Calculated properties

CsBiS2 in R3m by PET-MAD-S 1.6 (machine-learned potential) -> cell volume V (hexagonal axes, 12 atoms) 369.9 Å³
Cs2Bi2O5 in P1 by DFT (r2SCAN) -> cell volume V (Z = 1) 205.1 Å³, volume per atom 22.79 Å³
PON in P1 by DFT (r2SCAN) -> cell volume V 235.1 Å³, number of atoms in the cell 15
Lu4Cu4Mn3FeSc4O20 in Cm by r2SCAN+U -> cell volume V 901.4 Å³, number of atoms in the cell 72